First-principles data

formula	space group	method	result
PtAlSn	F-43m	OFR2	cell volume (12 atoms) 232.3 Å³; volume per atom 19.35 Å³
Ta3Nb3W2	Pmmm	optB88-vdW	unit cell volume 140.4 Å³; number of atoms in the cell 8; volume per atom 17.55 Å³
Ca3In2O6	I4/mmm	MACE-MPA-0 (machine-learned potential)	conventional cell volume (22 atoms) 334.1 Å³
MgNiP<sub>2</sub>O<sub>7</sub>	P1	r2SCAN+U	unit cell volume (Z = 3) 350.8 Å³
Tl-2212 (Tl<sub>2</sub>Ba<sub>2</sub>CaCu<sub>2</sub>O<sub>8</sub>)	-	revPBE+D3	unit cell volume (30 atoms) 445.8 Å³; volume per atom 14.86 Å³
Th<sub>2</sub>AsI<sub>2</sub>	P-3m1	r2SCAN+rVV10	unit cell volume (Z = 1) 169.7 Å³
Ca<sub>2</sub>Zr<sub>3</sub>O<sub>8</sub>	C2/m	r2SCAN	volume of the unit cell 372.1 Å³; number of atoms in the cell 26
BaCdSb	C2/m	r2SCAN+rVV10	unit-cell volume 424.1 Å³; number of formula units Z 4
Ag<sub>2</sub>MgPb	P6<sub>3</sub>/mmc	PBEsol	unit-cell volume (Z = 2) 177.0 Å³; volume per atom 22.12 Å³
WZrGe<sub>2</sub>	P-6m2	LDA	unit cell volume (4 atoms) 66.76 Å³; volume per atom 16.69 Å³
Ta3Mo3N4	P4mm	SevenNet-l3i5 (machine-learned potential)	conventional cell volume (Z = 1) 118.1 Å³
HfZn3Ga2	P4/mmm	r2SCAN	unit cell volume (Z = 2) 187.7 Å³
Cs2SeN2	R-3m	HSE06	unit cell volume (hexagonal axes) 485.0 Å³; number of formula units Z 3
NaCl-type LaTe	-	rev-vdW-DF2	unit cell volume (Z = 4) 273.1 Å³
vacancy-ordered double perovskite Rb<sub>2</sub>PtI<sub>6</sub>	-	PET-MAD-S 1.6 (machine-learned potential)	cell volume V (36 atoms) 1457 Å³
rosiaite (PbSb<sub>2</sub>O<sub>6</sub>)	-	PBEsol	volume of the unit cell (Z = 1) 132.2 Å³; volume per atom 14.69 Å³
TiVMoPt	F-43m	r2SCAN	volume of the unit cell (Z = 4) 236.5 Å³
CaZnS<sub>2</sub>	P3m1	r2SCAN	cell volume (Z = 1) 87.92 Å³
ScCo<sub>2</sub>In	Fm-3m	HSE06	unit cell volume (Z = 4) 232.0 Å³
KB<sub>2</sub>F<sub>7</sub>	C2	PBE	conventional cell volume 398.6 Å³; number of formula units Z 2
ordered ZnS<sub>0.5</sub>Se<sub>0.5</sub>	P3m1	SevenNet-0 (machine-learned potential)	cell volume V 262.9 Å³; number of atoms in the cell 12
In<sub>4</sub>AlSb<sub>5</sub>	I-4m2	PBEsol+D3(BJ)	cell volume 656.8 Å³; number of formula units Z 2
LaAg<sub>2</sub>In<sub>2</sub>	I4/mmm	r2SCAN	cell volume (Z = 2) 244.5 Å³; volume per atom 24.45 Å³
tetragonal BaLuFe2O5 (barium lutetium iron oxide)	P4/mmm	SevenNet-0 (machine-learned potential)	volume of the unit cell (Z = 1) 118.5 Å³